DFT results

| compound | symmetry | case | theory | lowest q = 0 optical phonon frequency ν_opt (minus sign if imaginary) [cm⁻¹] |
|---|---|---|---|---|
| YAuO₂ | R3̄m | - | MACE-MPA-0 (machine-learned potential) | 88.00 |
| YZr₂N₃ | I4/mmm | +1% biaxial strain in the (001) plane, other dimensions held | PBEsol | 175.0 |